Simulation summary

Mg4RhCu6P6 [Im-3m, no. 229] (spin-orbit: if heavy) was studied in isotropic Eliashberg theory in r2SCAN, where its r2SCAN-based isotropic Migdal–Eliashberg critical temperature corrected for spin-orbit interaction where applicable equals 0.5 K.

LiAl3B8 [P6/mmm, no. 191] (spin-orbit: if heavy) was studied in isotropic Eliashberg theory in r2SCAN, where its r2SCAN-based isotropic Migdal–Eliashberg critical temperature corrected for spin-orbit interaction where applicable equals 1.0 K.

Within Eliashberg theory (on r2SCAN's linear response, with PBEsol's spin-orbit correction), GeSiTe3 [P-31m, no. 162] (spin-orbit: if heavy) is found to have a r2SCAN-based isotropic Migdal–Eliashberg critical temperature corrected for spin-orbit interaction where applicable of 2.0 K, an anisotropic Eliashberg Tc with the r2SCAN functional (incl. SOC correction, if any) of 2.2 K, a r2SCAN e-ph coupling parameter λ (incl. SOC correction, if any) of 0.64, an α²F-weighted log-average phonon energy from r2SCAN, including any correction for SOC of 9.3 meV, a Sommerfeld coefficient γ (r2SCAN, SOC-corrected where applicable) of 12.32 mJ/(mol K²) and a clean-limit London penetration depth (r2SCAN, with any spin-orbit correction) of 109 nm.

Within isotropic Eliashberg theory in r2SCAN, ScBe2C2 [P-3m1, no. 164] (spin-orbit: if heavy) is found to have a r2SCAN-based isotropic Migdal–Eliashberg critical temperature corrected for spin-orbit interaction where applicable of 3.5 K.